DFT results

## cubic ScHfNiRh (No. 216)
r2SCAN results
absorptive part of the interband relative permittivity at 3 eV: 9.4
absorptive part of the interband relative permittivity at 5 eV: 9.2

## tetragonal Ni9Al2Te (No. 123)
r2SCAN results
C11: 289 GPa
C12: 139 GPa
C13: 147 GPa
C33: 259 GPa
C44: 104 GPa
C66: 108 GPa

## monoclinic CH5NO2 (No. 7), under 1 GPa pressure
HSE06+D3(BJ) results
frequency of the lowest Γ-point optical mode (negative values denote imaginary frequencies): 60.02 1/cm

## rhombohedral La4GeAsTe2 (No. 166)
r2SCAN results
magnetic moment: 0.0 μB per atom

## orthorhombic Li4Ca(BO3)2 (No. 58)
r2SCAN results
remark: without LO-TO splitting
maximum zone-center phonon frequency (no LO-TO splitting): 1394 1/cm

## tetragonal Na2UF8 (No. 139)
r2SCAN shifted to the HSE06 gap results
refractive index for 589 nm light polarised normal to the c axis: 1.63
real part of the refractive index for E ∥ c at 589 nm: 1.65

## triclinic C15H13Cl3EuN3O (No. 2)
r2SCAN+rVV10 results
formation energy relative to the convex hull: 204 meV atom⁻¹
E_coh: 5.06 eV per atom
volumetric mass density: 2.12 g/cm^3

## RbK2NaBr4 (P2/m), +3% biaxial strain in the (001) plane
HSE06 results
computed minimum vertical band gap: 5.166 eV